DFT results

When monoclinic BiScSe3 (P2_1/m) is calculated with DFT (LDA), the conventional cell volume is 259.5 Å³, the number of atoms in the cell is 10 and the volume per atom is 25.95 Å³.

We ran DFT-HSE06 on Hf6SnSi (Pm-3) and found that its conventional cell volume is 166.2 Å³, its number of formula units Z is 1 and its volume per atom is 20.78 Å³.

We ran DFT-r2SCAN on Sc2AlIn3Se6 (Cm) (remark: doubtful: the cells may differ in a second way, such as a distortion that only some of them made, so their differences needn't come from the stated change) and found that its conventional cell volume (24 atoms) is 634.1 Å³.

When SrCaSn2O6 (P4/mmm) is calculated with DFT-PBE, the conventional cell volume (10 atoms) is 136.7 Å³.

When B1 ZrC is calculated with DFT-PBE, the conventional cell volume (Z = 4) is 104.5 Å³.

When Rb5As2Br2 (Cmce) is calculated with r2SCAN+rVV10, the conventional cell volume is 1342 Å³ and the number of atoms in the cell is 36.

We ran r2SCAN+D3(BJ) on tetragonal SnMgO2 (P4/nmm) and found that its conventional cell volume (Z = 2) is 114.7 Å³.

We ran DFT-PBEsol on monoclinic Nb3Co2Ge4 (C2/m) and found that its conventional cell volume (Z = 2) is 266.3 Å³.

When ZrCo3Si2 (P6/mmm) is calculated with HISS, the conventional cell volume is 73.58 Å³ and the number of atoms in the cell is 6.

When cubic ZnPt2Zr (Fm-3m) is calculated with DFT-PBE, the conventional cell volume is 270.6 Å³ and the number of formula units Z is 4.

When tetragonal Sn2CdMgP4 (I-4) is calculated with DFT-PBEsol, the conventional cell volume is 398.9 Å³ and the number of formula units Z is 2.

We ran CHGNet 0.3.0 (machine-learned potential) on trigonal Al2TbGe2 (P-3m1) and found that its conventional cell volume is 105.9 Å³, its number of formula units Z is 1 and its volume per atom is 21.18 Å³.